We ran r2SCAN+U on Fe2YNaO6 [P21/m] and found that its unit-cell volume is 211.4 Å³ and its number of atoms in the cell is 20.